Computed values

| formula | symmetry | system | functional | remark | result |
|---|---|---|---|---|---|
| Sc2InTe4 | Cmcm | - | r2SCAN+rVV10 | - | ⟨q_Bader⟩(Sc) 1.68 e; ⟨q_Bader⟩(In) 0.76 e; ⟨q_Bader⟩(Te) -1.03 e |
| BiCu6Se6 | Pnma | - | r²SCAN | - | main component V_zz of the EFG tensor at Bi -19.0 ×10²¹ V/m²; EFG asymmetry (Bi) 0.08; absolute value of the nuclear quadrupole coupling constant of bismuth 194 MHz; max. NQR freq. (Bi) 32.3 MHz |
| tetragonal La₂Pd₄Zn₃Ga | P4̄m2 | - | r²SCAN | - | Drude plasma energy ħΩ_p 4.04 eV; Fermi velocity v_F (rms) 4.78 ×10⁵ m/s; ρ_0 × λ 15.3 ×10⁻¹⁶ Ω m²; smallest intraband plasma frequency 3.12 eV; plasma frequency along the direction where it is highest 4.43 eV; best-axis ρλ 12.4 ×10⁻¹⁶ Ω m² |
| orthorhombic Np₂ClF₆ | Immm | 237Np Mössbauer spectroscopy | r²SCAN | - | isomer shift at Np nuclei (NpAl₂ standard) 16 mm/s |
| Ba3ScTi2O9 | P-3m1 | - | r²SCAN | metallic, and in good metals electrons carry most of the heat | bulk-to-shear modulus ratio 1.70; speed of sound (longitudinal) 6.83 km s⁻¹; v_t 3.92 km s⁻¹; v_m 4.35 km s⁻¹; Debye temperature 546 K; minimum phonon thermal conductivity 1.4 W/(m K) |
| orthorhombic Nd₂Ir₃Ge₅ | Ibam | - | r²SCAN | - | σ_abs/V for a small spherical nanoparticle in water at λ = 400–700 nm 12 μm²/μm³; σ_abs/V for a small spherical nanoparticle in water at λ = 700–1350 nm 6.5 μm²/μm³ |
| tetragonal Hf₃NbO₈ | P4̄m2 | -2.25% (001) biaxial strain | r²SCAN | doubtful: the average over energy may be far from the value at the Fermi level itself, and can even change the other way | DOS near E_F (about ±0.4 eV) 0.313 states/eV per atom |
| rhombohedral MgNiO₃ | R3̄ | (101̄4) face, O termination above 2 O | r2SCAN+U | - | surface energy σ 1.62 J/m2 |
| Na3LiTcO5 | P-1 | - | r2SCAN shifted to the HSE06 gap | - | computed absorption edge offset above E_g 0.03 eV; direct absorption onset at α = 10 μm⁻¹ 1.92 eV; maximum theoretical PV efficiency for a 0.5-micrometer-thick absorber (direct absorption only) 20.5 % |
| rhombohedral CdAl₄Sb₄S | R3m | point defect Vac_Cd, growth conditions most conducive to defect formation | r2SCAN+rVV10 with HSE06 band edges | further charges may be stable | defect formation enthalpy with the Fermi energy at midgap 1.46 eV |
| cubic TaCu₂Al | Fm3̄m | - | optB88-vdW | - | V/N 14.3 A^3/atom |
| cubic Sc₃InO | Pm3̄m | - | r²SCAN | - | work of adhesion W_ad on Mg(0001) (r2SCAN) 1.82 J/m2; wetting ratio W_ad/2γ with Mg(0001) (r²SCAN) 1.493 |
| tetragonal Sr₃Mn₂O₇ | I4/mmm | - | r2SCAN+U | - | largest phonon frequency in the Brillouin zone 780 cm^-1; frequency of the highest longitudinal optical (LO) mode at the Γ point 700 cm^-1; DOS-weighted average phonon frequency ω_av 321 cm^-1; Debye temp. (from avg. phonon frequency) 615 K; width of the widest forbidden frequency range between phonon bands 7 cm^-1; phonon zero-point energy E_ZP 59.6 meV per atom |
| Ca2SnO4 | Pbam | at 3 GPa | GGA-PBEsol | - | lowest zone-centre optic mode frequency (negative when imaginary) 105.9 cm^-1; average electronic part of the relative permittivity 4.006; direction-averaged n(0) 2.002 |
| orthorhombic La₅BiSe₄ | Immm | - | r2SCAN+rVV10 | - | main component V_zz of the EFG tensor at Bi -6.01 ×10²¹ V/m²; EFG asymmetry (Bi) 0.21; absolute value of the nuclear quadrupole coupling constant of bismuth 61.3 MHz; max. NQR freq. (Bi) 10.2 MHz |
| Hf3Rh2Al3 | P-62m | - | r²SCAN | - | Drude plasma energy ħΩ_p 3.90 eV; Fermi velocity v_F (rms) 5.19 ×10⁵ m/s; ρ_0 × λ 18.1 ×10⁻¹⁶ Ω m²; smallest intraband plasma frequency 2.88 eV; plasma frequency along the direction where it is highest 5.39 eV; best-axis ρλ 10.4 ×10⁻¹⁶ Ω m² |
| orthorhombic La₃Ru | Pnma | - | r²SCAN | - | superconducting energy gap 1.0 meV; relative variation of the superconducting energy gap Δ 34 %; London penetration depth λ_L 160 nm; superconducting coherence length 18 nm; γ (with electron-phonon mass enhancement) 21 mJ/(K² mol of formula units); total density of states at E_F (spin up + spin down) 1.04 per eV per atom |
| trigonal Nb₃SBr₇ | P3m1 | small hole polaron | r2SCAN+rVV10 | - | E_trap 0.14 eV; level position above the VBM 0.38 eV; lattice distortion energy 0.24 eV; hopping barrier 0.08 eV |
| monoclinic Sr₂BaPbS₄ | P2/m | - | mBEEF | - | hole eff. mass (directional harmonic avg.) 0.857 m0 |
| 1T-Sc₂CCl₂ | - | - | r2SCAN+rVV10 | - | V/N 18.0 A^3/atom |
| trigonal Ga₃B₃As₄P₂ | P3m1 | - | HSEsol | - | computed band gap 0.79 eV |
| tetragonal LiNiPd₂ | P4/mmm | - | GGA-PBEsol | the magnetic order is undecided | largest atomic magnetic moment 0.32 μB; μ_0M_s 0.11 T; magnitude of the spin polarization at the Fermi level 30 %; energy of the lowest non-ferromagnetic order relative to the ferromagnetic state 0.0 meV per magnetic atom |
| monoclinic CdSnSbP | Cc | - | r2SCAN+rVV10 | may be too low, without LO-TO splitting | largest phonon frequency in the Brillouin zone 326 cm^-1 |
| tetragonal Ag₃InAl₂Se₆ | I4̄ | (105) face, Ag termination above Se and Ag and, on the other side, AlSe termination above Se | r2SCAN+rVV10 | - | mean surface energy γ 0.54 J/m2; energy of occupied surface states above the valence band maximum 0.26 eV; mean direction-averaged surface stress (tensile positive) 0.4 N/m |
| monoclinic LuYO₂(O₂) | Cm | 300 K | r²SCAN | - | lattice contribution to the thermal conductivity 16 W/(m K); lattice contribution to thermal conductivity in the isotopically pure limit 16 W/(m K); lattice thermal conductivity including grain-boundary scattering (100 nm grains) 9.2 W/(m K); lattice thermal diffusivity (D_lat) 6.0 mm²/s; volumetric heat capacity at constant volume 2.61 MJ/(m³ K); anharmonic linewidth/frequency (heat-capacity-weighted, %) 1.2 |
| Li2ZrN2 | P-3m1 | - | r²SCAN | - | rms vibrational amplitude of lithium along a single axis at T = 298 K 0.093 Å; rms vibrational amplitude of zirconium along a single axis at T = 298 K 0.061 Å; rms vibrational amplitude of nitrogen along a single axis at T = 298 K 0.064 Å |
| cubic NaCl (100) on hexagonal WS₂ (0001) | - | - | r2SCAN+rVV10 with HSE06 band edges | - | VBO (NaCl − WS₂) -2.19 eV; CBO (NaCl − WS₂) 2.99 eV |
| BaSb2O(BO3)2 | P63/m | - | r2SCAN+rVV10 | - | shear modulus μ 18 GPa; Young's modulus 49 GPa |
| B2 zirconium cobalt | - | (110) face, 13.3 Å slab | r²SCAN | not the ground state | DOS near E_F (about ±0.2 eV) 0.604 states/eV per atom; spin polarization near the Fermi level 27.41 %; largest on-site spin moment 1.486 μB |
| monoclinic C₁₄H₁₀O₄S₂ | C2/c | - | HSE | - | computed E_g (direct) 3.25 eV; computed fundamental gap including spin–orbit effects 3.25 eV |
| BiCu3S3 | P212121 | - | PBEsol, harmonic, on the crystal relaxed again in that | relaxed again to a volume 9% smaller than its ground state's | frequency of the highest optical mode at Γ with LO–TO splitting 357 cm^-1 |
| tetragonal LaYAl₂ | P4/mmm | (110) face, 5.2 Å slab | HSE | - | computed band gap 0.00 eV |